First-principles data

Within DFT (r2SCAN), SrMgZn in P-62m is found to have an energy above hull of 23 meV/atom, a cohesive energy of 1.81 eV/atom, a states at Fermi level of 0.68 per eV per atom, an unenhanced Sommerfeld coefficient of 4.80 mJ/(mol K²) and a density of 3.53 g/cm³.

Within DFT (r2SCAN), Pu5S6 in C2/m is found to have an energy above hull of 39 meV/atom, a cohesive energy of 5.24 eV/atom, a states at Fermi level of 0.44 per eV per atom, an unenhanced Sommerfeld coefficient of 11.3 mJ/(mol K²), a density of 8.56 g/cm³ and a formation energy with spin-orbit coupling of -2.110 eV/atom.